We ran GGA-PBE on Rb2AgAsSe4 in Fddd and found that its density is 4.02 g/cm³, its energy above competing phases is 15 meV/atom and its cohesive energy is 2.78 eV/atom.